DFT results

At the DFT-PBEsol level, chalcopyrite copper gallium selenide (-1.6% axial strain in the [100] direction) shows a lowest optical phonon at the zone centre (negative if imaginary) of 62.96 cm⁻¹. According to PET-MAD-S 1.6 (machine-learned potential), Mg3Sc4Al (P4/mmm) has a lowest optical phonon at the zone centre (negative if imaginary) of 108.7 cm⁻¹.